W2Cs3F9 (No. 160)
functional: r2SCAN+U
conventional cell volume (hexagonal axes, Z = 3): 829.1 Å³

Bi2Se2ICl (No. 31)
functional: MACE-MPA-0+D3(BJ) (machine-learned potential)
remark: doubtful: it relaxed to a cell whose proportions differ from the given one's by over 8%
conventional cell volume: 371.5 Å³
number of formula units Z: 2

CdIn2Te2Se2 (C2)
functional: r²SCAN
conventional cell volume (Z = 2): 461.5 Å³

AuLiO (No. 67)
functional: revPBE
conventional cell volume (12 atoms): 186.7 Å³